Computed values

Ca2Ga3Ge [Pmm2] by r2SCAN => occupation n_4p per Ge atom 3.3, occupied Ge 4p band centre relative to E_F -3.04 eV
PtCu2Au2 [Cmmm] by r2SCAN => occupation n_5d per Pt atom 9.2, occupied Pt 5d band centre relative to E_F -3.01 eV, occupation n_3d per Cu atom 9.8, occupied Cu 3d band centre relative to E_F -2.39 eV, occupation n_5d per Au atom 9.8, occupied Au 5d band centre relative to E_F -4.41 eV